r2SCAN meta-GGA gives YPdSi2 in Cmcm a conventional cell volume (16 atoms) of 286.6 Å³ and a volume per atom of 17.91 Å³.
r2SCAN+rVV10 predicts that BiHgO<sub>2</sub>Cl in C2/c, #15 has a conventional cell volume of 384.6 Å³, a number of formula units Z of 4 and a volume per atom of 19.23 Å³.
MACE-MPA-0 (machine-learned potential) gives LaYRu4Sb4 in C2/m a conventional cell volume (Z = 2) of 427.8 Å³.
r2SCAN+rVV10 predicts that Bi<sub>2</sub>GeO<sub>5</sub> in Cmc2<sub>1</sub>, #36 has a conventional cell volume (32 atoms) of 458.6 Å³.
GGA-PBEsol gives ZnCdBr4 in P2221 a conventional cell volume (12 atoms) of 382.6 Å³.
r2SCAN meta-GGA gives ScHf<sub>3</sub> in Imm2, #44 a conventional cell volume of 181.3 Å³ and a number of formula units Z of 2.
SevenNet-l3i5 (machine-learned potential) gives wüstite (FeO) a conventional cell volume of 81.84 Å³, a number of atoms in the cell of 8 and a volume per atom of 10.23 Å³.
r2SCAN+rVV10 predicts that CsAuNpTe<sub>3</sub> in Cmcm, #63 has a conventional cell volume of 839.8 Å³ and a number of atoms in the cell of 24.
r2SCAN meta-GGA predicts that ZnGe in Cmc2<sub>1</sub>, #36 has a conventional cell volume (Z = 4) of 160.1 Å³.
r2SCAN+rVV10 gives Co4Mn3Fe in Im-3m a conventional cell volume of 181.7 Å³, a number of atoms in the cell of 16 and a volume per atom of 11.36 Å³.
r2SCAN+rVV10 predicts that Y<sub>6</sub>SbSe<sub>5</sub> in C2/m, #12 has a conventional cell volume (Z = 2) of 591.1 Å³ and a volume per atom of 24.63 Å³.
rSCAN predicts that SnGeO<sub>4</sub> in Cmmm, #65 has a conventional cell volume of 128.3 Å³ and a number of formula units Z of 2.
r2SCAN meta-GGA gives NaAu<sub>4</sub>In<sub>2</sub> in I4/mmm, #139 a conventional cell volume (14 atoms) of 285.9 Å³.
r2SCAN+D3(BJ) gives AgCuHgSnS<sub>4</sub> in I-4, #82 a conventional cell volume of 360.6 Å³ and a number of formula units Z of 2.
r2SCAN meta-GGA gives Re<sub>6</sub>GaAs<sub>13</sub> in R3m, #160 a conventional cell volume (hexagonal axes, 60 atoms) of 1009 Å³.
r2SCAN meta-GGA gives LuScPt<sub>2</sub> in Fm-3m, #225 a conventional cell volume of 300.0 Å³, a number of atoms in the cell of 16 and a volume per atom of 18.75 Å³.